Calculated properties

According to r²SCAN, CaGeO3 wollastonite (space group P-1) has an electron-phonon contribution to the band gap temperature coefficient at room temperature (fixed lattice) of -1.14 meV/K, a band gap ZPR at fixed lattice parameters of -640 meV and a phonon-induced band gap shift at room temperature (fixed lattice, including zero-point motion) of -839 meV.